Computed values

r2SCAN+SOC run on tetragonal La4CuZn (P4/mmm), (110)-oriented surface, thickness t = 10.5 Å (remark: doubtful: it includes the strain energy of another functional's geometry) finished: surface formation energy = 0.8 J/m2
MACE-MPA-0 (machine-learned potential) run on orthorhombic TiMo6 (Fmmm), (100)-oriented surface, thickness t = 4.7 Å finished: surface formation energy = 3.1 J/m2
r2SCAN meta-GGA run on NiTa2O6 (P42/mnm), (110) surface finished: surface formation energy = 1.1 J/m2
r2SCAN meta-GGA run on rhombohedral MgCu3 (R-3m), (02-21)-oriented surface finished: surface formation energy = 1.4 J/m2